Ni₂ZrCaAs₂ in P6₃/mmc
functional: r²SCAN
equilibrium crystal shape (ECS) elongation: 1
equilibrium morphology flatness: 1.07
fraction of the Wulff shape covered by the predominant {hkl} family: 39 %
average surface energy of the equilibrium crystal shape: 1.233 J/m^2
formation energy ΔE_f for a 5 nm crystallite: -0.794 eV per atom
equilibrium morphology sphericity: 0.96